According to r2SCAN, ZnNiHfMg (F-43m) has a shear modulus G of 54.4 GPa, a modulus of elasticity in tension of 141 GPa, a Poisson coefficient of 0.30, a ρ_calc of 8.64 g/cm³, a hydrostatic bulk modulus of 116 GPa and an AU of 0.78.

At the r²SCAN+rVV10 level, AgYBaTe3 (Cmcm) shows a shear modulus G of 20.7 GPa, a modulus of elasticity in tension of 53.2 GPa, a Poisson coefficient of 0.28, a ρ_calc of 6.19 g/cm³, a hydrostatic bulk modulus of 40.3 GPa and an AU of 1.0.

According to r2SCAN, Ta2Sr2O5N (P4/mmm) has a shear modulus G of 112 GPa, a modulus of elasticity in tension of 285 GPa, a Poisson coefficient of 0.27, a ρ_calc of 8.00 g/cm³, a hydrostatic bulk modulus of 206 GPa and an AU of 0.40.

At the r²SCAN+rVV10 level, CaAs4 (P41212) shows a shear modulus G of 17.3 GPa, a modulus of elasticity in tension of 45.7 GPa, a Poisson coefficient of 0.32, a ρ_calc of 4.21 g/cm³, a hydrostatic bulk modulus of 43.2 GPa and an AU of 0.92.

At the r2SCAN level, Al4Ag4Mg3 (Immm) shows a shear modulus G of 24.2 GPa, a modulus of elasticity in tension of 65.5 GPa, a Poisson coefficient of 0.35, a ρ_calc of 4.88 g/cm³, a hydrostatic bulk modulus of 74.8 GPa and an AU of 0.89.

At the r2SCAN level, Ca7CuPt2O12 (C2) shows a shear modulus G of 55.2 GPa, a modulus of elasticity in tension of 143 GPa, a Poisson coefficient of 0.30, a ρ_calc of 5.57 g/cm³, a hydrostatic bulk modulus of 116 GPa and an AU of 0.58.

According to r²SCAN+rVV10, InSiAs (Imm2) has a shear modulus G of 37.6 GPa, a modulus of elasticity in tension of 95.4 GPa, a Poisson coefficient of 0.27, a ρ_calc of 4.80 g/cm³, a hydrostatic bulk modulus of 68.4 GPa and an AU of 0.61.

According to PBEsol, Rh2InGe2 (P-3m1) has a shear modulus G of 45 GPa and a modulus of elasticity in tension of 121 GPa.

According to r2SCAN, La5Ga4 (C2/m) has a shear modulus G of 21.9 GPa, a modulus of elasticity in tension of 55.6 GPa, a Poisson coefficient of 0.27, a ρ_calc of 6.28 g/cm³, a hydrostatic bulk modulus of 32.5 GPa and an AU of 3.4.

At the r2SCAN level, Rh3YSi2 (P6/mmm) shows a shear modulus G of 110 GPa, a modulus of elasticity in tension of 277 GPa, a Poisson coefficient of 0.26, a ρ_calc of 7.92 g/cm³, a hydrostatic bulk modulus of 189 GPa and an AU of 0.08.

According to r2SCAN, Pd3TiLa2Sb4 (P-4m2) has a shear modulus G of 25.4 GPa, a modulus of elasticity in tension of 69.8 GPa, a Poisson coefficient of 0.38, a ρ_calc of 8.03 g/cm³, a hydrostatic bulk modulus of 93.7 GPa and an AU of 0.96.

According to r²SCAN+rVV10, Pt2NiSe6 (C2/m) has a shear modulus G of 20.5 GPa, a modulus of elasticity in tension of 52.6 GPa, a Poisson coefficient of 0.28, a ρ_calc of 7.86 g/cm³, a hydrostatic bulk modulus of 26.8 GPa and an AU of 7.3.

At the r2SCAN level, AuBaGe (P213) shows a shear modulus G of 20.3 GPa, a modulus of elasticity in tension of 54.3 GPa, a Poisson coefficient of 0.34, a ρ_calc of 8.08 g/cm³, a hydrostatic bulk modulus of 56.5 GPa and an AU of 0.46.

At the r²SCAN+U level, monoclinic LiV2P3O12 shows a shear modulus G of 58.4 GPa, a modulus of elasticity in tension of 139 GPa, a Poisson coefficient of 0.19, a ρ_calc of 3.14 g/cm³, a hydrostatic bulk modulus of 73.2 GPa and an AU of 0.27.

According to r2SCAN, Ta3Cr3N (Fd-3m) has a shear modulus G of 141 GPa, a modulus of elasticity in tension of 358 GPa, a Poisson coefficient of 0.27, a ρ_calc of 12.8 g/cm³, a hydrostatic bulk modulus of 257 GPa and an AU of 0.02.

According to r2SCAN, MgTaNbO6 (P21212) has a shear modulus G of 79.9 GPa, a modulus of elasticity in tension of 204 GPa, a Poisson coefficient of 0.28, a ρ_calc of 6.41 g/cm³, a hydrostatic bulk modulus of 152 GPa and an AU of 0.18.